Simulation summary

vanadium manganese boride VMnB₂ (space group Pnma) by r2SCAN → resistivity times mean free path along worst axis 28.7 ×10⁻¹⁶ Ω m²
scandium chromium germanide Sc₂Cr₃Ge₄ (space group P2₁/c) by r2SCAN → resistivity times mean free path along worst axis 57.7 ×10⁻¹⁶ Ω m²
Y₂Ag₃Zn intermetallic (space group Fmmm) by r2SCAN → resistivity times mean free path along worst axis 16.0 ×10⁻¹⁶ Ω m²
Zr₃Ni₄ intermetallic (space group R3̄) by r2SCAN → resistivity times mean free path along worst axis 25.7 ×10⁻¹⁶ Ω m²
BaAg₄Al₉ intermetallic (space group I4/mcm) by r2SCAN → resistivity times mean free path along worst axis 20.6 ×10⁻¹⁶ Ω m²
Y₄W₂Ge₃C₃ (space group C2/c) by r2SCAN → resistivity times mean free path along worst axis 38.0 ×10⁻¹⁶ Ω m²
Ag₉Zn₂In intermetallic (space group P4/mmm) by r2SCAN → resistivity times mean free path along worst axis 11.4 ×10⁻¹⁶ Ω m²
La2YAg2Al7 (space group R-3m) by r2SCAN → resistivity times mean free path along worst axis 34.1 ×10⁻¹⁶ Ω m²
barium magnesium ruthenium germanide BaMgRu₂Ge₂ (space group P4mm) by r2SCAN → resistivity times mean free path along worst axis 35.2 ×10⁻¹⁶ Ω m²
Mg₂GaAl intermetallic (space group C2/m) by r2SCAN → resistivity times mean free path along worst axis 10.0 ×10⁻¹⁶ Ω m²
CaMnGa₃ intermetallic (space group I4̄m2) by r2SCAN → resistivity times mean free path along worst axis 110 ×10⁻¹⁶ Ω m²
calcium copper phosphide CaCuP₂ (space group Cmcm) by r2SCAN → resistivity times mean free path along worst axis 159 ×10⁻¹⁶ Ω m²
gadolinium iron germanide GdFe₂Ge₂ (space group I4/mmm) by r2SCAN → resistivity times mean free path along worst axis 20.0 ×10⁻¹⁶ Ω m², spin polarisation of current 64 %
indium tantalum fluoride In₂TaF₈ (space group P1̄) by r2SCAN+rVV10 → resistivity times mean free path along worst axis 444 ×10⁻¹⁶ Ω m²
CuSeS (space group Pmn2₁) by r2SCAN → resistivity times mean free path along worst axis 15.8 ×10⁻¹⁶ Ω m²
zirconium nickel silicide ZrNi₅Si₂ (space group Immm) by r2SCAN → resistivity times mean free path along worst axis 23.6 ×10⁻¹⁶ Ω m²